First-principles data

Formula  Symmetry  Case  expt.  Method  Remark  Result
AlZnAg2  Cm  -  -  r2SCAN meta-GGA  -  energy above hull (E_hull) 11 meV per atom; cohesion energy 2.74 eV atom⁻¹; DOS at E_F 0.22 per eV per atom; bare electronic specific heat coefficient γ 2.08 mJ/(mol K²); volumetric mass density 8.04 g cm⁻³
Rh4Dy3Ge13  Pm-3n  -  -  r2SCAN meta-GGA  -  energy above hull (E_hull) 73 meV per atom; DOS at E_F 0.27 per eV per atom; bare electronic specific heat coefficient γ 12.8 mJ/(mol K²); volumetric mass density 8.53 g cm⁻³
Pt4Ni6LiAu  I4/mmm  -  -  PBEsol+DMFT  -  electronic specific-heat coefficient γ 86.40 mJ/(mol K²)
TiNiTe2  Cmce  -  -  r2SCAN+rVV10  -  energy above hull (E_hull) 0.0 meV per atom; cohesion energy 4.38 eV atom⁻¹; DOS at E_F 0.26 per eV per atom; bare electronic specific heat coefficient γ 2.44 mJ/(mol K²); volumetric mass density 6.63 g cm⁻³; DFT+SOC formation energy -0.666 eV atom⁻¹
Al2CuTi  P4/mmm  -  -  DFT (PBEsol)  -  lowest optical phonon frequency at Γ (imaginary shown as negative) 163.0 1/cm; α_V/3 (300 K) 11.49 ppm/K; overall Grueneisen parameter (T = 300 K) 1.650; C_p at 300 K 91.84 J/(mol K); third-law entropy at 298.15 K 102.72 J/(mol K)
cinnabar mercury telluride (HgTe)  -  -  HgTe (sphalerite, F-43m): standard entropy = 111.5 J/(mol K) (298 K)  r2SCAN meta-GGA  -  third-law entropy at 298.15 K 112.52 J/(mol K)
Pt9Mn2Sb  P4/mmm  -  -  r2SCAN meta-GGA  -  energy above hull (E_hull) 32 meV per atom; cohesion energy 5.42 eV atom⁻¹; DOS at E_F 0.71 per eV per atom; bare electronic specific heat coefficient γ 20.0 mJ/(mol K²); volumetric mass density 17.71 g cm⁻³; DFT+SOC formation energy -0.377 eV atom⁻¹
Mn5NiSi6  P21/m  -  -  r2SCAN+DMFT at 600 K with a fixed double counting  -  magnetic-ion character at the poorer band edge in DMFT, set to 0 if gapless or if a wide band determines the gap 0.00 %; electronic heat capacity coefficient by DMFT 80 mJ/(mol K²)
Ni5Fe  C2/m  -  -  r2SCAN meta-GGA  -  energy above hull (E_hull) 41 meV per atom; cohesion energy 4.70 eV atom⁻¹; DOS at E_F 0.87 per eV per atom; bare electronic specific heat coefficient γ 12.36 mJ/(mol K²); volumetric mass density 9.01 g cm⁻³
CrMoTa2  Fm-3m  -  -  r2SCAN meta-GGA  -  lowest optical phonon frequency at Γ (imaginary shown as negative) 161.7 1/cm; α_V/3 (300 K) 6.113 ppm/K; overall Grueneisen parameter (T = 300 K) 1.693; C_p at 300 K 96.64 J/(mol K); third-law entropy at 298.15 K 126.40 J/(mol K)
La6AlTe5  C2/m  -  -  r2SCAN+rVV10  -  energy above hull (E_hull) 6 meV per atom; cohesion energy 5.08 eV atom⁻¹; DOS at E_F 0.50 per eV per atom; bare electronic specific heat coefficient γ 14.0 mJ/(mol K²); volumetric mass density 6.13 g cm⁻³; DFT+SOC formation energy -1.602 eV atom⁻¹
TiTa3C4  -  (11-20) film, about 8 Å thick ({110} on the underlying cubic axes), with W for the outermost Ta  -  PBEsol+DMFT  -  electronic specific-heat coefficient γ 9.424 mJ/(mol K²)
Ag2Au4Zn3  C2/m  -  -  r2SCAN meta-GGA  -  energy above hull (E_hull) 29 meV per atom; cohesion energy 2.80 eV atom⁻¹; DOS at E_F 0.22 per eV per atom; bare electronic specific heat coefficient γ 4.77 mJ/(mol K²); volumetric mass density 13.62 g cm⁻³; DFT+SOC formation energy -0.157 eV atom⁻¹
Rh3Fe2Mn  P4/mmm  -  -  r2SCAN meta-GGA  -  energy above hull (E_hull) 0.0 meV per atom; cohesion energy 5.14 eV atom⁻¹; DOS at E_F 0.22 per eV per atom; bare electronic specific heat coefficient γ 3.18 mJ/(mol K²); volumetric mass density 9.58 g cm⁻³
Al2Ti5C3 MAX phase  -  -  -  r2SCAN meta-GGA  -  phonon entropy S_ph(50 K) 4 J/(mol K); phonon entropy S_ph(100 K) 28 J/(mol K); phonon entropy S_ph(200 K) 100 J/(mol K); phonon entropy S_ph(298 K) 168 J/(mol K); phonon entropy S_ph(600 K) 316 J/(mol K); phonon entropy S_ph(1000 K) 438 J/(mol K)
Zr5Ge3O  P63/mcm  -  -  r2SCAN meta-GGA  -  energy above hull (E_hull) 0.0 meV per atom; cohesion energy 6.16 eV atom⁻¹; DOS at E_F 0.46 per eV per atom; bare electronic specific heat coefficient γ 9.81 mJ/(mol K²); volumetric mass density 7.35 g cm⁻³
amorphous zinc gallium oxide (Zn0.63Ga0.37O1.185)  -  -  -  r2SCAN+rVV10  a learned potential made the glass  phonon entropy at 300 K 2.66 k_B per atom; zero-point vibrational energy (ZPVE) 63.1 meV per atom
BeZn3Te4  P-43m  -  -  r2SCAN+rVV10  -  average atomic volume at 300 K 26.88 A^3/atom; mass density at 300 K 5.53 g cm⁻³; static-lattice bulk modulus 54 GPa; bulk modulus K at T = 0 K 54 GPa; bulk modulus K at T = 300 K 53 GPa; heat capacity C_p at 300 K 188.0 J/(mol K)
perovskite-type rubidium niobate (RbNbO3)  Amm2  -  -  r2SCAN meta-GGA  -  phonon entropy S_ph(50 K) 6.5 J/(mol K); phonon entropy S_ph(100 K) 27.5 J/(mol K); phonon entropy S_ph(200 K) 72.0 J/(mol K); phonon entropy S_ph(298 K) 108.5 J/(mol K); phonon entropy S_ph(600 K) 185.0 J/(mol K); phonon entropy S_ph(1000 K) 246.0 J/(mol K)
lithium orthoniobate (Li3NbO4)  Pmn2_1  element: Li  -  harmonic phonons in HSE06 (as a correction to r2SCAN's)  -  HSE06 ratio of the top to the bottom of the first phonon gap (1 if gapless) 1.1; vibrational zero-point energy (ZPE) with the HSE06 hybrid functional 75.0 meV per atom; phonon entropy at 298 K calculated with the HSE06 hybrid functional 129.6 J/(mol K); HSE06 harmonic constant-volume heat capacity C_V at 298 K 144.8 J/(mol K); lithium phonon band centre (HSE06 hybrid functional) 401 1/cm; HSE06-calculated mean force constant of the lithium sublattice 69 N/m
Ta4SrO11  P6_322  -  -  r2SCAN meta-GGA  -  phonon entropy S_ph(50 K) 24 J/(mol K); phonon entropy S_ph(100 K) 82 J/(mol K); phonon entropy S_ph(200 K) 206 J/(mol K); phonon entropy S_ph(298 K) 314 J/(mol K); phonon entropy S_ph(600 K) 550 J/(mol K); phonon entropy S_ph(1000 K) 744 J/(mol K)
Zn5Cu4Hf  P4/mmm  -  -  r2SCAN meta-GGA  -  energy above hull (E_hull) 46 meV per atom; cohesion energy 3.05 eV atom⁻¹; DOS at E_F 0.35 per eV per atom; bare electronic specific heat coefficient γ 8.3 mJ/(mol K²); volumetric mass density 9.35 g cm⁻³; DFT+SOC formation energy -0.123 eV atom⁻¹
Au6Pd2Zr  C2/m  -  -  r2SCAN meta-GGA  -  energy above hull (E_hull) 12 meV per atom; cohesion energy 4.17 eV atom⁻¹; DOS at E_F 0.33 per eV per atom; bare electronic specific heat coefficient γ 7.11 mJ/(mol K²); volumetric mass density 15.9 g cm⁻³; DFT+SOC formation energy -0.349 eV atom⁻¹
Ni2TaGa  Fm-3m  -  -  r2SCAN meta-GGA  -  energy above hull (E_hull) 37 meV per atom; cohesion energy 5.39 eV atom⁻¹; DOS at E_F 0.48 per eV per atom; bare electronic specific heat coefficient γ 4.48 mJ/(mol K²); volumetric mass density 11.77 g cm⁻³; DFT+SOC formation energy -0.367 eV atom⁻¹